DFT results

compound, symmetry, functional, result
YIr3Cu2, P6/mmm, r²SCAN, mean Bader basin volume (Y) 14.7 Å³; mean Bader basin volume (Ir) 19.5 Å³; mean Bader basin volume (Cu) 11.6 Å³
BaPtP, P2_1/c, r²SCAN+rVV10, mean Bader basin volume (Ba) 26.8 Å³; mean Bader basin volume (Pt) 25.2 Å³; mean Bader basin volume (P) 22.4 Å³
TiSiTe3, R-3, r²SCAN+rVV10, mean Bader basin volume (Ti) 12.3 Å³; mean Bader basin volume (Si) 16.1 Å³; mean Bader basin volume (Te) 38.3 Å³
SrNb(PO4)2, C2/m, r²SCAN, mean Bader basin volume (Sr) 17.9 Å³; mean Bader basin volume (Nb) 10.5 Å³; mean Bader basin volume (P) 2.8 Å³; mean Bader basin volume (O) 16.0 Å³
TiGeO3, I4/m, r²SCAN+U+rVV10, mean Bader basin volume (Ti) 7.0 Å³; mean Bader basin volume (Ge) 19.6 Å³; mean Bader basin volume (O) 13.2 Å³
ScCoPdZn, F-43m, r²SCAN, mean Bader basin volume (Sc) 9.9 Å³; mean Bader basin volume (Co) 15.4 Å³; mean Bader basin volume (Pd) 20.0 Å³; mean Bader basin volume (Zn) 13.6 Å³
ordered Mg0.25Hg0.75Te, I-42m, r²SCAN+rVV10, mean Bader basin volume (Mg) 7.7 Å³; mean Bader basin volume (Hg) 29.8 Å³; mean Bader basin volume (Te) 44.5 Å³
AuSnSe2, R-3m, r²SCAN+rVV10, mean Bader basin volume (Au) 35.4 Å³; mean Bader basin volume (Sn) 20.3 Å³; mean Bader basin volume (Se) 30.1 Å³
Cu4MnS4, I-42m, r²SCAN, mean Bader basin volume (Cu) 13.0 Å³; mean Bader basin volume (Mn) 10.5 Å³; mean Bader basin volume (S) 22.2 Å³
Y4CoZn3, P4/mmm, r²SCAN, mean Bader basin volume (Y) 17.2 Å³; mean Bader basin volume (Co) 25.3 Å³; mean Bader basin volume (Zn) 27.0 Å³
C22H42Si2, P-1, r²SCAN+rVV10, mean Bader basin volume (Si) 4.6 Å³; mean Bader basin volume (C) 11.2 Å³; mean Bader basin volume (H) 7.0 Å³
LiInSiF6, P312, r²SCAN, mean Bader basin volume (Li) 2.9 Å³; mean Bader basin volume (In) 31.9 Å³; mean Bader basin volume (Si) 2.3 Å³; mean Bader basin volume (F) 14.9 Å³
CsUPuO6, Imma, r²SCAN+U, mean Bader basin volume (Cs) 41.6 Å³; mean Bader basin volume (U) 14.3 Å³; mean Bader basin volume (Pu) 14.8 Å³; mean Bader basin volume (O) 17.0 Å³
pyrochlore Cu2Hg2SF6, -, r²SCAN, mean Bader basin volume (Cu) 8.9 Å³; mean Bader basin volume (Hg) 19.3 Å³; mean Bader basin volume (S) 19.4 Å³; mean Bader basin volume (F) 13.2 Å³
Mg4Ni2In3, C2/m, r²SCAN, mean Bader basin volume (Mg) 7.2 Å³; mean Bader basin volume (Ni) 24.9 Å³; mean Bader basin volume (In) 31.0 Å³
CaRuGa2, Pnma, r²SCAN, mean Bader basin volume (Ca) 13.8 Å³; mean Bader basin volume (Ru) 23.0 Å³; mean Bader basin volume (Ga) 19.2 Å³
Mo3NiPtN, P213, r²SCAN, mean Bader basin volume (Mo) 12.7 Å³; mean Bader basin volume (Ni) 11.3 Å³; mean Bader basin volume (Pt) 18.1 Å³; mean Bader basin volume (N) 8.4 Å³
ordered Cs0.2Na0.8Br, C2/m, r²SCAN+rVV10, mean Bader basin volume (Cs) 38.4 Å³; mean Bader basin volume (Na) 10.1 Å³; mean Bader basin volume (Br) 44.6 Å³
RbCu2Sc3Te6, C2/m, r²SCAN+rVV10, mean Bader basin volume (Rb) 31.6 Å³; mean Bader basin volume (Cu) 15.0 Å³; mean Bader basin volume (Sc) 11.6 Å³; mean Bader basin volume (Te) 41.2 Å³
ScRuRhAl, Pmmm, r²SCAN, mean Bader basin volume (Sc) 9.2 Å³; mean Bader basin volume (Ru) 21.5 Å³; mean Bader basin volume (Rh) 21.1 Å³; mean Bader basin volume (Al) 7.0 Å³
SrLa2Pd4As4, Pmmm, r²SCAN, mean Bader basin volume (Sr) 18.2 Å³; mean Bader basin volume (La) 21.8 Å³; mean Bader basin volume (Pd) 20.7 Å³; mean Bader basin volume (As) 22.3 Å³
Pd6Cu5Te, Immm, r²SCAN, mean Bader basin volume (Pd) 15.8 Å³; mean Bader basin volume (Cu) 11.3 Å³; mean Bader basin volume (Te) 17.9 Å³
La3NbO4Se2F2, Pnma, r²SCAN, mean Bader basin volume (La) 18.6 Å³; mean Bader basin volume (Nb) 9.6 Å³; mean Bader basin volume (O) 13.5 Å³; mean Bader basin volume (Se) 31.4 Å³; mean Bader basin volume (F) 12.1 Å³
Ac2Fe2Ge2N, C2/m, r²SCAN, mean Bader basin volume (Ac) 25.2 Å³; mean Bader basin volume (Fe) 13.9 Å³; mean Bader basin volume (Ge) 26.4 Å³; mean Bader basin volume (N) 13.9 Å³
AlSiO3(OH), P21/c, r²SCAN, mean Bader basin volume (Al) 3.2 Å³; mean Bader basin volume (H) 1.2 Å³; mean Bader basin volume (Si) 2.6 Å³; mean Bader basin volume (O) 11.7 Å³
TlCuSe2, I-42d, r²SCAN, mean Bader basin volume (Tl) 26.9 Å³; mean Bader basin volume (Cu) 15.5 Å³; mean Bader basin volume (Se) 30.1 Å³
Cu5Ge2Te7, C2, r²SCAN+rVV10, mean Bader basin volume (Cu) 16.5 Å³; mean Bader basin volume (Ge) 21.2 Å³; mean Bader basin volume (Te) 34.1 Å³
La2NTe, Cccm, r²SCAN+rVV10, mean Bader basin volume (La) 26.3 Å³; mean Bader basin volume (N) 15.7 Å³; mean Bader basin volume (Te) 43.2 Å³
Ca4Pt3Cu, Pmm2, r²SCAN, mean Bader basin volume (Ca) 14.3 Å³; mean Bader basin volume (Pt) 33.4 Å³; mean Bader basin volume (Cu) 26.2 Å³
Na4CeNp3S8, R-3m, r²SCAN, mean Bader basin volume (Na) 9.6 Å³; mean Bader basin volume (Ce) 20.2 Å³; mean Bader basin volume (Np) 21.1 Å³; mean Bader basin volume (S) 33.3 Å³
Y3InO6, Cmc2_1, r²SCAN, mean Bader basin volume (Y) 12.4 Å³; mean Bader basin volume (In) 14.5 Å³; mean Bader basin volume (O) 14.3 Å³
KNa2ScI6, R3, r²SCAN+rVV10, mean Bader basin volume (K) 22.3 Å³; mean Bader basin volume (Na) 10.2 Å³; mean Bader basin volume (Sc) 11.5 Å³; mean Bader basin volume (I) 54.5 Å³